First-principles data

At the r2SCAN level, SrNi5P3 (strontium nickel phosphide) [No. 63] shows a mean atomic volume of 13.4 Å^3/atom. According to rVV10, ScTi4Cu [P4/mmm] has a mean atomic volume of 17.5 Å^3/atom. According to r2SCAN, CuGeF5 [No. 71] has a mean atomic volume of 13.1 Å^3/atom. At the r2SCAN level, Li2Ca4Si4O13 [No. 2] shows a mean atomic volume of 13.0 Å^3/atom.